Calculated properties

| Compound | Symmetry | Method | Remark | Result |
|---|---|---|---|---|
| TaRh7 | Fm-3m | r²SCAN | - | net magnetisation 0.00 μB per formula unit |
| GdO3Sc | Pnma | BLYP | in its own antiferromagnetic order | magnetic moment 0.00 μB/formula unit |
| Bi2Mg2Sr | P-3m1 | r2SCAN+rVV10 | - | magnetic moment per formula unit 0.00 μB |
| Ir6O19Sr4 | I23 | r²SCAN | - | magnetic moment 0.00 μB/formula unit |
| KLaPdO3 | C2/m | PBE | - | total spin moment 0.00 μB/formula unit |
| Pb7In16SnO40 | Fmm2 | r²SCAN | - | net magnetisation 0.00 μB per formula unit |
| Pd3Ru2Sb5 | P-1 | r2SCAN+rVV10 | - | net magnetisation 0.00 μB per formula unit |
| alpha-Fe2O3 | - | LDA | doubtful: the cells may be in different spin or electronic states, so their differences needn't come from the stated change; other calculations of this phase find no net moment | net magnetic moment 6.70 μB per formula unit |
| Ga9Sb7Se9 | P3m1 | r2SCAN+D4 | - | magnetic moment 0.00 μB per formula unit |
| Br6CrRb3 | I4/mmm | PBE | another spin order may be lower | magnetic moment 3.0 μB/formula unit |
| Ni2ZrGe | P63/mmc | r²SCAN | the magnetic order is undecided | net magnetisation 0.27 μB per formula unit |
| O4WY | Cmmm | r2SCAN+U | - | total magnetic moment 0.00 μB/formula unit |